Calculated properties

- tricalcium tungstate (001) deposited on InGa3N4(010) [wurtzite (11-20)]: r2SCAN+rVV10 ideal work of separation 2.30 J/m^2, minimum distance across the interface d_min 1.94 Å, interfacial dipole shift -2.67 eV
- CuAl(001) deposited on Sr3Sn2O7(100): r2SCAN+rVV10 (remark: this method failed a lab check: work of separation) ideal work of separation 1.29 J/m^2